According to r2SCAN+rVV10, CsBaVS4 (space group Pnma) (temp. 300 K) has a cubic anharmonic force as a percentage of the harmonic force at classical thermal displacements of 18, a percent of heat-carrying phonon scattering due to four-phonon processes of 17 and a Wigner coherence term as a percentage of total κ_L of 21.

According to r2SCAN, KCrSnS4 (space group Pm) (temp. 300 K) has a cubic anharmonic force as a percentage of the harmonic force at classical thermal displacements of 17, a percent of heat-carrying phonon scattering due to four-phonon processes of 12 and a Wigner coherence term as a percentage of total κ_L of 4.

At the r2SCAN level, ordered Mg0.125Cd0.875O (space group P3m1) (temp. 300 K) shows a cubic anharmonic force as a percentage of the harmonic force at classical thermal displacements of 24 and a percent of heat-carrying phonon scattering due to four-phonon processes of 18.

According to r2SCAN, PbBiO2Cl (space group Cmcm) (temp. 300 K) has a cubic anharmonic force as a percentage of the harmonic force at classical thermal displacements of 16, a percent of heat-carrying phonon scattering due to four-phonon processes of 11 and a Wigner coherence term as a percentage of total κ_L of 7.

According to r2SCAN+rVV10, gold monosulfide (space group C2/m) (temp. 600 K) has a cubic anharmonic force as a percentage of the harmonic force at classical thermal displacements of 24, a percent of heat-carrying phonon scattering due to four-phonon processes of 29 and a Wigner coherence term as a percentage of total κ_L of 4.

According to r2SCAN, hexagonal YPO4 (space group P6222) (at 300 K) has a cubic anharmonic force as a percentage of the harmonic force at classical thermal displacements of 13, a percent of heat-carrying phonon scattering due to four-phonon processes of 8 and a Wigner coherence term as a percentage of total κ_L of 10.

According to r2SCAN, indium monosulfide (space group Pnnm) (temp. 300 K) has a cubic anharmonic force as a percentage of the harmonic force at classical thermal displacements of 18, a percent of heat-carrying phonon scattering due to four-phonon processes of 6 and a Wigner coherence term as a percentage of total κ_L of 1.

At the r2SCAN+U level, Ca3MgFe2(CO3)6 (space group P-1) (at 600 K) shows a cubic anharmonic force as a percentage of the harmonic force at classical thermal displacements of 18 and a percent of heat-carrying phonon scattering due to four-phonon processes of 23.

According to r2SCAN+U, PtCr2O6 (space group Pnnm) (at 300 K) has a cubic anharmonic force as a percentage of the harmonic force at classical thermal displacements of 13, a percent of heat-carrying phonon scattering due to four-phonon processes of 2 and a Wigner coherence term as a percentage of total κ_L of 1.

According to r2SCAN, TiV2Se4 (space group C2/m) (temp. 600 K) has a cubic anharmonic force as a percentage of the harmonic force at classical thermal displacements of 26, a percent of heat-carrying phonon scattering due to four-phonon processes of 9 and a Wigner coherence term as a percentage of total κ_L of 7.

According to r2SCAN+rVV10, Cs2CeBr4Cl2 (space group C2/m) (temp. 300 K) has a cubic anharmonic force as a percentage of the harmonic force at classical thermal displacements of 25, a percent of heat-carrying phonon scattering due to four-phonon processes of 28 and a Wigner coherence term as a percentage of total κ_L of 29.

At the r2SCAN level, Mg2PdO4 (space group Imma) (at 600 K) shows a cubic anharmonic force as a percentage of the harmonic force at classical thermal displacements of 21, a percent of heat-carrying phonon scattering due to four-phonon processes of 6 and a Wigner coherence term as a percentage of total κ_L of 4.

According to r2SCAN, SrTa4O11 (space group P6322) (temp. 300 K) has a cubic anharmonic force as a percentage of the harmonic force at classical thermal displacements of 13, a percent of heat-carrying phonon scattering due to four-phonon processes of 19 and a Wigner coherence term as a percentage of total κ_L of 30.

At the r2SCAN level, La3Y2Ga3O12 (space group Ia-3d) (temp. 300 K) shows a cubic anharmonic force as a percentage of the harmonic force at classical thermal displacements of 16, a percent of heat-carrying phonon scattering due to four-phonon processes of 3 and a Wigner coherence term as a percentage of total κ_L of 19.

At the r2SCAN level, Heusler Co2FeGa (temp. 300 K) shows a cubic anharmonic force as a percentage of the harmonic force at classical thermal displacements of 14, a percent of heat-carrying phonon scattering due to four-phonon processes of 13 and a Wigner coherence term as a percentage of total κ_L of 1.

According to r2SCAN+U, double perovskite Nd2NiMnO6 (temp. 600 K) has a cubic anharmonic force as a percentage of the harmonic force at classical thermal displacements of 20, a percent of heat-carrying phonon scattering due to four-phonon processes of 7 and a Wigner coherence term as a percentage of total κ_L of 18.